Computed values

## monoclinic RbTa3O7(O2) (#12)
HSE06 results
conventional cell volume (52 atoms): 771.2 Å³

## tetragonal AgCdHgBSe4 (#82)
optB88-vdW results
unit-cell volume (Z = 2): 398.6 Å³

## tetragonal ZrZn2Ge (#139)
r2SCAN results
unit cell volume: 267.4 Å³
number of formula units Z: 4

## orthorhombic ordered Cd0.5Hg0.5Se (#31)
Stillinger-Weber (force field) results
cell volume V: 223.3 Å³
number of atoms in the cell: 8